Computed values

CaAuGa3 in I4mm was studied in DFT-PBEsol, where its cell volume (10 atoms) equals 195.5 Å³.

NaLi₃Be₂Te₄ in #8 was studied in DFT-PBEsol, where its cell volume (20 atoms) equals 446.9 Å³.

Within DFT-PBEsol, monoclinic tungsten dioxide in #14 is found to have a cell volume V of 132.4 Å³ and a number of atoms in the cell of 12.

Within DFT-PBE, Co₂HfSi₂ in #139 is found to have a volume of the conventional unit cell of 133.1 Å³ and a number of formula units Z of 2.